First-principles data

According to r2SCAN, K₂VMnH₆ in Fm3̄m has a conventional cell volume of 482.4 Å³ and a number of atoms in the cell of 40.

According to r2SCAN+rVV10, C₁₄H₂₄CoN₂O₁₅P₄ in C2/c has a conventional cell volume of 2239 Å³ and a number of formula units Z of 4.